Computed values

BaSnPbTe3 (space group C2/m); PBEsol; unit-cell volume 850.3 Å³; number of formula units Z 4; volume per atom 35.43 Å³
NpOF3 (space group C2/m); r2SCAN+rVV10; unit-cell volume 296.8 Å³; number of atoms in the cell 20
Ca3TeSeS (space group Imm2); HSEsol; unit-cell volume 317.2 Å³; number of formula units Z 2
ordered GaTe0.5Se0.5 (space group P-6m2); LDA; unit-cell volume 209.9 Å³; number of atoms in the cell 8
ZnCd2MgTe4 (space group Pm); r2SCAN; unit-cell volume 265.1 Å³; number of formula units Z 1
Tl3AsS3 (space group R3m); r2SCAN+rVV10; unit-cell volume (hexagonal axes) 554.4 Å³; number of atoms in the cell 21; volume per atom 26.40 Å³
KAuO2 (space group Cmcm); HSE06; unit-cell volume (16 atoms) 315.7 Å³
Be4S3O (space group P-43m); N12-SX; unit-cell volume 96.80 Å³; number of formula units Z 1
ordered NdIn0.5Al0.5 (space group P4/mmm); r2SCAN; unit-cell volume 111.2 Å³; number of atoms in the cell 4; volume per atom 27.79 Å³
Ba2CoAgC (space group P4/mmm); mBEEF; unit-cell volume (Z = 1) 125.9 Å³
PtRhY2 (space group Pmc2_1); r2SCAN; unit-cell volume (Z = 2) 172.6 Å³
BaMg3O4 (space group Pm-3m); rigid-ion Morse (force field); unit-cell volume 106.5 Å³; number of formula units Z 1